Simulation summary

CrVB2O6 (space group R-3), temperature: 300 by Boltzmann equation in r²SCAN+U → mean width of the phonons, as a share of their frequency, at 300 K by the Boltzmann equation in r2SCAN+U 0.51 %, share of the lattice thermal conductivity that is tunnelling between modes at 300 K by the Boltzmann equation in r2SCAN+U 0.71 %